First-principles data

## Mg3HgSn2Se8 [C2/m], interstitial Ag
r2SCAN+rVV10 results
remark: may include the filling of a band
binding energy Eb of one inserted Ag atom: -0.01 eV